First-principles data

| crystal | space group | functional | remark | result |
|---|---|---|---|---|
| CrNaKCl4 | #4 | r2SCAN+rVV10 | - | unit-cell volume 341.0 Å³; number of formula units Z 2 |
| CoTiO3 (cobalt titanate) | #148 | r2SCAN+U+rVV10 | - | unit-cell volume (hexagonal axes) 308.1 Å³; number of formula units Z 6 |
| Al4NbTi5 | #123 | r²SCAN | - | unit-cell volume 165.0 Å³; number of formula units Z 1; volume per atom 16.50 Å³ |
| ordered Sn0.25Ge0.25Si0.5O2 | #156 | GGA-PBEsol | - | unit-cell volume 246.8 Å³; number of atoms in the cell 12 |
| GaPtRhMn | #47 | r²SCAN | - | unit-cell volume 56.96 Å³; number of atoms in the cell 4 |
| CoSc3Si2 | #62 | r²SCAN | - | unit-cell volume (24 atoms) 426.0 Å³; volume per atom 17.75 Å³ |
| Al2CuRu | #123 | GGA-PBEsol | - | unit-cell volume (Z = 1) 52.19 Å³; volume per atom 13.05 Å³ |
| ZnLa2SrO5 | #130 | r²SCAN | - | unit-cell volume 542.2 Å³; number of atoms in the cell 36 |
| Dy5Si2BO13 | #11 | r²SCAN | - | unit-cell volume 492.7 Å³; number of atoms in the cell 42 |
| ZnCrTe2 | #166 | MACE-MPA-0 (machine-learned potential) | not the ground state | unit-cell volume (hexagonal axes) 285.3 Å³; number of atoms in the cell 12 |
| Hg2SbP | #160 | r2SCAN+rVV10 | - | unit-cell volume (hexagonal axes) 290.5 Å³; number of formula units Z 3 |
| ordered Sc0.8Al0.2N | #87 | PET-OMat-S (machine-learned potential) | - | unit-cell volume 220.0 Å³; number of atoms in the cell 20 |
| AgCsBrCl2 | #139 | HSEsol | - | unit-cell volume 589.4 Å³; number of atoms in the cell 20; volume per atom 29.47 Å³ |
| Ga2CuBa | #63 | HSE | - | unit-cell volume (16 atoms) 372.5 Å³; volume per atom 23.28 Å³ |
| HfVMo2 | P2/m | r²SCAN | - | unit-cell volume (4 atoms) 65.06 Å³ |
| CdMnSe2 | R-3m | GGA-PBE | - | unit-cell volume (hexagonal axes) 261.9 Å³; number of formula units Z 3 |